Calculated properties

1. SiGe(001) contacted by Sc: r2SCAN with HSE06 band edges n-type Schottky barrier 0.252 eV, p-type Schottky barrier 0.782 eV
2. Ba2BiVO6 in #36: r²SCAN principal EFG component Vzz at the Ba site -10.4 ×10²¹ V/m², Ba quadrupolar asymmetry parameter ηQ 0.49, magnitude of the Ba quadrupole coupling constant 59.2 MHz, maximum barium nuclear quadrupole resonance (NQR) frequency 30.8 MHz, principal EFG component Vzz at the Bi site -31.0 ×10²¹ V/m², Bi quadrupolar asymmetry parameter ηQ 0.51
3. Pd2Ge in #157, lithium replacing palladium (11-fold site), 1 in 18: r²SCAN cell parameter a 6.704 Å, lattice parameter c 3.469 Å, average of the 11 shortest interatomic distances from the doping site 2.826 Å, lattice volume change on a per-atom basis 0.059 %
4. PdP2O6 in #53, neutral vacant palladium site, Pd-rich: r²SCAN formation energy without structural relaxation 4.99 eV, variation of the total magnetic moment 2 Bohr magnetons
5. Sr4ZnTi3O12 in #229: r²SCAN CIELAB lightness L* 31, a* -5, yellowness (b*) -16, chroma C* 17
6. Ca2Bi in #139: r²SCAN E_f -0.9 eV/atom
7. ScZrPtGa in #38: r²SCAN ρλ product along the least favorable axis 25.9 ×10⁻¹⁶ Ω m²
8. Al2TeO6 in #162, -1.5% biaxial strain in the (11-20) plane: HLE16 reciprocal of the direction-averaged inverse hole effective mass 1.093 mₑ
9. Sc6Mg5Ag in #65: r²SCAN B0 56 GPa
10. Na(110) on HfSi2(101) (C49 structure): r2SCAN+rVV10 (remark: this method failed its lab check) interfacial work of separation 1.16 J m-2, min(W_sep, 2γ_metal) 0.53 J m-2, contact angle θ 0 deg
11. V2FeCo in P4/mmm, on the lattice of Ti2FeCo: PBEsol+DMFT largest long-lived d-shell local moment in the paramagnetic state 0.961 Bohr magnetons, largest instantaneous d-shell moment m_inst 1.962 Bohr magnetons, effective mass enhancement 2.298
12. CaLa2Rh4Ga3 in #115: r²SCAN interband ε2 at 3 eV 14, interband ε2 at 5 eV 5.5
13. cubic Cs3Sb: r2SCAN+rVV10 B0 13 GPa
14. Pd4SnAs in P21/m: r²SCAN B0 127 GPa
15. HgReO4 in #14: r2SCAN+rVV10 (remark: without LO-TO splitting) ω_max(Γ) 1001 cm^-1
16. Zr2Ag3 in #139: LDA E_f -0.1 eV/atom
17. H3PO4 in #14: HSE06 E_f -1.6 eV/atom [expt.: formation enthalpy -1279 kJ/mol (monoclinic)]
18. Li3SbS4 in #31: r²SCAN average Bader charge of Li 0.89 e, average Bader charge of Sb 1.71 e, average Bader charge of S -1.09 e
19. Ti2CoGa2 in #141: r²SCAN B0 140 GPa
20. SrSeO4 in #14, fluorine replacing oxygen, site 4e at 0.33 0.61 0.02: r2SCAN with HSE06 band edges unpaired-spin count for q = +1 0.00, unpaired-spin count for q = 0 1, unpaired-spin count for q = -1 0.00
21. PdAs3 in #204: r²SCAN plasma frequency 3.18 eV, root-mean-square Fermi velocity 3.72 ×10⁵ m/s, product of resistivity and mean free path 19.9 ×10⁻¹⁶ Ω m²
22. BeAl2C2 in P3m1: r²SCAN calculated minimum direct band gap 3.65 eV
23. Cu2InBS4 in #82: r²SCAN 11 component of the elastic stiffness tensor in Voigt notation 126 GPa, 12 component of the elastic stiffness tensor in Voigt notation 69.1 GPa, 13 component of the elastic stiffness tensor in Voigt notation 77.1 GPa, 33 component of the elastic stiffness tensor in Voigt notation 133 GPa, 44 component of the elastic stiffness tensor in Voigt notation 51.0 GPa, 66 component of the elastic stiffness tensor in Voigt notation 49.0 GPa
24. Cmc21 MoP2(010) on Pmc21 InGaN2(100) [wurtzite (11-20)]: r2SCAN+rVV10 (remark: this method failed a lab check: work of separation) interfacial work of separation 1.92 J m-2
25. C34H28CaN2O8P2 in #5: r2SCAN+rVV10 calculated band gap 2.9 eV
26. C15H10ClNO4S in #2: r2SCAN+rVV10 shifted to the HSE06 gap static index of refraction (electronic only) 1.88, ion-clamped dielectric constant 3.54, n at 589 nm 2.01, long-wavelength birefringence 0.576, Δn at 589 nm 0.816, direct absorption edge (α = 1 μm⁻¹) 2.77 eV
27. Rh3Cu6InSn2 in C2/m, +4.5% shear strain between [010] and [100]: PBEsol (remark: without LO-TO splitting) ω_max(Γ) 241 cm^-1
28. KBiSeTe in #160, antimony replacing selenium, 1 in 7: HSE06 substitution energy E_sub 2.4 eV
29. GeS in #11: r2SCAN+rVV10 shifted to the HSE06 gap calculated E_onset − Eg 0.37 eV, direct absorption edge (α = 10 μm⁻¹) 1.80 eV, limiting efficiency of a 0.5-micrometre-thick solar cell based on the direct absorption spectrum 9.8 %
30. YCoSn in #62, (001) face, Y-terminated, with Sn beneath: r²SCAN sphere-integrated magnetic moment of the topmost cobalt atoms 1.89 Bohr magnetons
31. LiNb8O10 in #141: r²SCAN number of 4d electrons per niobium atom in filled states 3.4, Nb 4d-band center vs. EF (occupied states) -3.16 eV, number of 2p electrons per oxygen atom in filled states 4.9, O 2p-band center vs. EF (occupied states) -5.53 eV
32. CoTi(PO4)2 in #2: r2SCAN+U hydrostatic pressure coefficient of the energy gap -13.8 meV/GPa, calculated band gap volume deformation potential 0.82 eV, calculated slope of the minimum direct gap vs. ln(V/V0) 0.79 eV, slope of ln(magnetic moment) vs. ln(volume) -0.01, inverse volume compressibility 59.3 GPa